DFT results

W2S3O3 (space group C2/m, No. 12); HSEsol; volume of the unit cell: 329.7 Å³; number of formula units Z: 2
Zr2Tl (space group I4/mmm, No. 139); HISS; unit-cell volume: 137.3 Å³; number of atoms in the cell: 6
RhPt5 (space group C2/m, No. 12); DFT-PBEsol; unit cell volume: 177.4 Å³; number of formula units Z: 2
SrCa3Ag (space group Pm-3m, No. 221); DFT-r2SCAN; unit cell volume (Z = 1): 206.8 Å³; volume per atom: 41.36 Å³
zinc-blende SiGe (space group F-43m); LAK; unit cell volume: 177.2 Å³; number of formula units Z: 4; volume per atom: 22.16 Å³
NaWB3O8 (space group P1, No. 1); DFT-r2SCAN; volume of the unit cell (13 atoms): 166.8 Å³
orthorhombic Bi2SiO5 (space group Cmc2_1, No. 36); r2SCAN+rVV10; unit-cell volume: 438.4 Å³; number of formula units Z: 4
CoNiCu (space group Cm, No. 8); EAM (force field); conventional cell volume: 136.0 Å³; number of atoms in the cell: 12
PdMgSn (space group F-43m, No. 216); DFT-PBEsol; unit-cell volume: 247.0 Å³; number of formula units Z: 4; volume per atom: 20.59 Å³
In2Al3SbAs4 (space group Cm); DFT-r2SCAN; unit cell volume: 521.7 Å³; number of formula units Z: 2; volume per atom: 26.09 Å³
hexagonal MoSi2; DFT-PBE; unit cell volume (9 atoms): 121.8 Å³
SrBaNI (space group P-3m1, No. 164); DFT-PBEsol; conventional cell volume (Z = 2): 226.3 Å³; volume per atom: 28.29 Å³
rutile NiF2 (space group P4_2/mnm, No. 136); AM05 (remark: doubtful); unit cell volume (6 atoms): 64.48 Å³
InGaAlTe4 (space group I-4, No. 82); DFT-PBEsol; volume of the unit cell: 451.9 Å³; number of atoms in the cell: 14; volume per atom: 32.28 Å³
cubic RbBH4 (space group F-43m); DFT-r2SCAN; unit cell volume (24 atoms): 333.1 Å³
TiNbC (space group Cm, No. 8); DFT-r2SCAN; unit-cell volume (Z = 6): 244.0 Å³; volume per atom: 13.55 Å³
ZrB12 (space group Fm-3m, No. 225); r2SCANh; unit cell volume (52 atoms): 402.5 Å³; volume per atom: 7.740 Å³
TaNbSe4 (space group P-6m2, No. 187); r2SCAN+rVV10; unit cell volume: 135.1 Å³; number of formula units Z: 1
BAl3Sb2As2 (space group Cmm2, No. 35); DFT-r2SCAN; cell volume V (16 atoms): 373.8 Å³; volume per atom: 23.36 Å³
W3MoS4Se4 (space group P-6m2, No. 187); PBE+D3(BJ); unit cell volume: 222.7 Å³; number of formula units Z: 1
Ag2ZnSiSTe3 (space group Cm, No. 8); DFT-r2SCAN; unit cell volume: 438.1 Å³; number of atoms in the cell: 16
Li3LaPAs (space group P3m1, No. 156); DFT-r2SCAN; conventional cell volume: 111.5 Å³; number of formula units Z: 1; volume per atom: 18.59 Å³
Mg8Ni15PtO24 (space group Cmm2, No. 35); r2SCAN+U; unit cell volume (Z = 2): 898.6 Å³
CsNaTe (space group P4/nmm, No. 129); DFT-PBE; volume of the conventional unit cell: 248.6 Å³; number of formula units Z: 2
Zn3N2 (space group Fmmm, No. 69); DFT-r2SCAN; unit cell volume: 233.4 Å³; number of atoms in the cell: 20; volume per atom: 11.67 Å³
Ir2Ni (space group Immm, No. 71); DFT (LDA); unit cell volume (6 atoms): 75.87 Å³
Y6Cu2Zn3Ag (space group I4mm); r2SCAN+D3(BJ); unit cell volume: 522.2 Å³; number of atoms in the cell: 24; volume per atom: 21.76 Å³
Sr2MnPbTe4 (space group P2/m, No. 10); DFT-HSE06; cell volume: 270.4 Å³; number of formula units Z: 1; volume per atom: 33.80 Å³
CsCeO2F (space group P4/mmm, No. 123); r2SCAN+rVV10; unit-cell volume: 92.00 Å³; number of atoms in the cell: 5
MgPb4S4Se (space group R3m, No. 160); PET-OMAD-S (machine-learned potential); volume of the conventional unit cell (hexagonal axes, 30 atoms): 737.0 Å³
Y2TiNbSi2 (space group P-4m2); DFT-r2SCAN; unit cell volume: 124.1 Å³; number of atoms in the cell: 6; volume per atom: 20.69 Å³
ZnAu2Br3Cl (space group Ima2, No. 46); r2SCAN+rVV10; unit-cell volume (Z = 4): 778.1 Å³